Calculated properties

Q: What does HSE give for NaRhF6 (R-3, #148)?
A: The cell volume (hexagonal axes, 24 atoms) is 332.8 Å³.

Q: What does r²SCAN give for Al5As3Sb2 (Imm2)?
A: The unit cell volume (20 atoms) is 506.9 Å³.

Q: What does GGA-PBEsol give for FeSbSe (P2_1/c, #14)?
A: The unit cell volume (Z = 4) is 209.5 Å³ and the volume per atom is 17.46 Å³.

Q: What does MACE-MPA-0+D3(BJ) (machine-learned potential) give for KLaTiO4 (P4/nmm, #129)?
A: The unit-cell volume is 199.2 Å³ and the number of formula units Z is 2.

Task: estimate the r²SCAN result for Ce3ZnN (P4/mmm, #123).
Answer: volume of the conventional unit cell 105.9 Å³ and number of atoms in the cell 5

Q: What does r²SCAN give for La3CuSnSe7 (P6_3, #173)?
A: The conventional cell volume (24 atoms) is 639.9 Å³.

Q: What does GGA-PBEsol give for Zr6PdSb (Pm-3, #200)?
A: The unit cell volume is 163.8 Å³ and the number of formula units Z is 1.

Q: What does r²SCAN give for YFe4Si2 (Pnnm, #58)?
A: The unit cell volume is 199.2 Å³ and the number of formula units Z is 2.

Q: What does GGA-PBEsol give for TaWSi4 (P4/mmm, #123)?
A: The volume of the conventional unit cell is 83.09 Å³ and the number of atoms in the cell is 6.

Task: estimate the MACE-MPA-0 (machine-learned potential) result for PtCo3Ge2 (P4mm).
Answer: conventional cell volume (6 atoms) 79.11 Å³

Q: What does r2SCAN+U give for NiTeO4 (P2_12_12, #18)?
A: The unit cell volume is 129.1 Å³ and the number of formula units Z is 2.

Q: What does r²SCAN give for V4CrMn3 (P4/mmm)?
A: The cell volume V is 94.04 Å³ and the number of atoms in the cell is 8.